First-principles data

Mn2Fe5SiB2 [P4/mbm, #127] / r2SCAN / volume of the conventional unit cell (Z = 2) 202.2 Å³ / volume per atom 10.11 Å³
Rb3Ca2H6 [I4/mmm, #139] / PBE / volume of the conventional unit cell 501.2 Å³ / number of formula units Z 2 / volume per atom 22.78 Å³
Lu4Co7Ga [R-3m] / r2SCAN / volume of the conventional unit cell (hexagonal axes, Z = 3) 545.0 Å³
Hf2TiN3 [Immm, #71] / PBEsol / volume of the conventional unit cell 129.0 Å³ / number of atoms in the cell 12
α-V2O5 [Pmmn] / r2SCAN / volume of the conventional unit cell 178.4 Å³ / number of formula units Z 2
Cd4Mg2Zn2Se3Te5 [Pm, #6] / PET-OMat-S (machine-learned potential) / volume of the conventional unit cell 504.6 Å³ / number of formula units Z 1
Ti3V2N6 [P21/m] / r2SCAN / volume of the conventional unit cell (22 atoms) 224.0 Å³
CdHgSSe [P3m1] / PBEsol / volume of the conventional unit cell (4 atoms) 107.5 Å³
Mo2BC [Cmcm, #63] / r2SCAN / volume of the conventional unit cell (Z = 4) 165.4 Å³ / volume per atom 10.34 Å³
Ta4GaC2P [P-6m2] / PBEsol / volume of the conventional unit cell 109.1 Å³ / number of formula units Z 1
Ge3C [P-4m2, #115] / AM05 / volume of the conventional unit cell (4 atoms) 68.44 Å³
Ti2Au3 [P4/nmm, #129] / BEEF-vdW / volume of the conventional unit cell (Z = 2) 175.0 Å³
Hf2SnS3Se3 [P3m1, #156] / rev-vdW-DF2 / volume of the conventional unit cell (Z = 1) 213.5 Å³
TaHf2S4TeSe [Cm] / rVV10 / volume of the conventional unit cell (Z = 2) 427.1 Å³ / volume per atom 23.73 Å³
WVGe2 [Pmm2, #25] / PET-OMAD-S (machine-learned potential) / volume of the conventional unit cell 59.23 Å³ / number of formula units Z 1
ErCuAs2 [P4/nmm] / r2SCAN / volume of the conventional unit cell (Z = 2) 145.8 Å³ / volume per atom 18.22 Å³
Y2Pt3PdGa2 [P3m1] / LDA / volume of the conventional unit cell 142.1 Å³ / number of formula units Z 1 / volume per atom 17.76 Å³
CaLaPdZn [F-43m] / MACE-MPA-0 (machine-learned potential) / volume of the conventional unit cell 396.3 Å³ / number of formula units Z 4 / volume per atom 24.77 Å³
Al7P2As3Sb2 [R3m, #160] / HSE06 / volume of the conventional unit cell (hexagonal axes, Z = 3) 1005 Å³
Ga4SbAs2P [I-42m, #121] / HSE06 / volume of the conventional unit cell 377.6 Å³ / number of formula units Z 2
GeNbSe [C2/m] / r²SCAN+rVV10 / volume of the conventional unit cell (12 atoms) 220.7 Å³
SrAlSbTe4 [Pmma, #51] / r2SCAN / volume of the conventional unit cell 512.8 Å³ / number of formula units Z 2
LaCuAl3 [I4mm, #107] / optB88-vdW / volume of the conventional unit cell (10 atoms) 197.8 Å³
V17Mn3Si12 [Amm2, #38] / r2SCAN / volume of the conventional unit cell (64 atoms) 812.2 Å³ / volume per atom 12.69 Å³